According to r²SCAN, ReGaSi (rhenium gallium silicide) (P4/nmm, No. 129) has a rms displacement at 298 K (Re, c) of 0.046 Å, a rms displacement at 298 K (Re, perpendicular to c) of 0.044 Å, a rms displacement at 298 K (Ga, c) of 0.059 Å, a rms displacement at 298 K (Ga, perpendicular to c) of 0.068 Å, a rms displacement at 298 K (Si, c) of 0.054 Å and a rms displacement at 298 K (Si, perpendicular to c) of 0.058 Å.
At the r²SCAN level, La4SiO8 (Pnma) (at 600 K) shows a median free path (heat carriers) of 5.8 nm, a median speed (heat carriers) of 2.3 km/s and a median lifetime (heat carriers) of 2.3 ps.
According to r²SCAN, the (110) surface of Ir-Sn compound Ir3Sn7 (Im-3m, No. 229) (top layer Sn, then IrSn2) has a work function of 4.27 eV.
At the HSE level, Rb2PbIn2O6 (rubidium lead indium oxide) (C2/m, No. 12) shows a calculated band gap of 3.07 eV.
According to the RPA on formation and cohesion (on r2SCAN's orbitals), Ba2HOI (Cmme) has a cohesive energy by the RPA of 3.94 eV per atom and a formation energy by the RPA of -2.03 eV per atom.
At the r²SCAN level, the Sc-Cu-Al compound Sc6Cu5Al (Cmmm, No. 65) shows a bulk modulus of 92 GPa.
According to r2SCAN+SOC, the Ti-Ta-Mo compound TiTa2Mo3 (P4/mmm, No. 123) has a density of states within about 0.2 eV of the Fermi level of 1.101 states/eV per atom.
At the r²SCAN level, Ni5Ga3Sn2 (Cmcm) shows a shear modulus of 69.4 GPa, a Young's modulus of 180 GPa, a Poisson ratio of 0.30, a density of 8.72 g/cm³, a hydrostatic bulk modulus of 145 GPa and a universal anisotropy index of 0.06.
At the GGA-PBEsol level, Sc2AsO2 (I4/mmm) shows a lowest optical phonon at the zone centre (negative if imaginary) of 59.96 cm⁻¹.
At the r2SCAN+rVV10 level, SbAs2P (Pm, No. 6) shows a field gradient Vzz (Sb) of -16.1 ×10²¹ V/m², a field gradient's asymmetry (Sb) of 0.25, a quadrupole coupling size (Sb) of 212 MHz, a highest NQR line (Sb) of 62.7 MHz, a field gradient Vzz (P) of -4.56 ×10²¹ V/m² and a field gradient's asymmetry (P) of 0.80.
At the r²SCAN level, the Ba-Zn-Ga compound Ba2Zn7Ga (P-4m2, No. 115) shows an interband ε2 (0.5 eV) of 63, an interband ε2 (0.75 eV) of 35, an interband ε2 (1 eV) of 32, an interband ε2 (1.25 eV) of 29, an interband ε2 (1.5 eV) of 30 and an interband ε2 (2 eV) of 20.
According to r²SCAN, Mg2CuAu5 (Pbam) has a reflectance (450 nm) of 60 %, a reflectance (550 nm) of 62 %, a reflectance (633 nm) of 74 % and a reflectance (650 nm) of 76 %.
At the HSE level, the Al_Zn defect in spinel Sc2ZnO4 shows a transition level above valence band (+1/0) of 4.85 eV and a transition level below conduction band (+1/0) of 0.03 eV.
According to r2SCAN+rVV10 with HSE06 band edges, the V_As defect in In2AsP (P-4m2, No. 115) (remark: further charges may be stable) has an emission width at 300 K (hole capture at charge -1) of 0.25 eV.
According to PET-MAD-S 1.6+D3(BJ) (machine-learned potential), MgPbHg2Te4 (I-42m) has a shear modulus (Hill average) of 3.83 GPa, a Young's modulus (Hill average) of 11.09 GPa, an elastic constant C11 of 44.34 GPa, an elastic constant C12 of 33.69 GPa, an elastic constant C13 of 33.51 GPa and an elastic constant C33 of 36.66 GPa.
At the HSE level, SrCaAuAg (F-43m) shows a bulk modulus of 36 GPa.
At the r²SCAN level, the Lu-Zn compound LuZn2 (Imma, No. 74) shows a states at the Fermi level per eV per atom of its element (Lu 5d) of 0.88, a states at the Fermi level per eV per atom of its element (Lu 4f) of 0.001 and a states at the Fermi level per eV per atom of its element (Zn 3d) of 0.012.
According to r²SCAN, Ca3AlGa2Si2NbO14 (C2, No. 5) has a density of 3.920 g/cm³, a mean distance to the nearest neighbour of 1.806 Å, a lattice constant a of 13.99 Å, a lattice constant b of 8.062 Å, a lattice constant c of 4.956 Å and a β of the conventional cell of 90.46 °.
At the optB86b-vdW level, MnCo3Ga4 (P4/mmm) shows a formation energy of -0.26 eV/atom.
At the r2SCAN+rVV10 level, the Ba-Cu compound BaCu (R-3m, No. 166) shows a colour CIELAB (L*) of 80, a colour CIELAB (a*) of 6, a colour CIELAB (b*) of 16 and a colour CIELAB (C*) of 17.
At the r²SCAN level, the (11-21) surface of ZrReSi (zirconium rhenium silicide) (P-62m, No. 189) shows a surface energy of 2.63 J/m2.
At the r²SCAN level, AlAs(110) contacted by HfRh3 shows an interface energy of 0.52 J/m².
According to r2SCAN+rVV10, C9H12N4O4S (P-1, No. 2) has an electrons per atom (filled shells, N 2p) of 3.4, a band centre from the valence band top (filled shells, N 2p) of -5.69 eV, an electrons per atom (filled shells, S 3p) of 4.3 and a band centre from the valence band top (filled shells, S 3p) of -1.25 eV.
According to r²SCAN, PaIr3 (Pm-3m) has a states at the Fermi level per eV per atom of its element (Pa 6d) of 0.12, a states at the Fermi level per eV per atom of its element (Pa 5f) of 0.19 and a states at the Fermi level per eV per atom of its element (Ir 5d) of 0.40.